First-principles data

When LiLaBiH (P4/nmm) is calculated with r2SCAN, the unit cell volume is 168.8 Å³ and the number of formula units Z is 2.
When tetragonal FeLiO4 (P4_2/n) is calculated with r²SCAN+U, the unit cell volume (12 atoms) is 162.0 Å³ and the volume per atom is 13.50 Å³.